Computed values

According to DFT (r2SCAN), YCu4In in F-43m, No. 216 has a formation energy per atom of -0.3 eV/atom.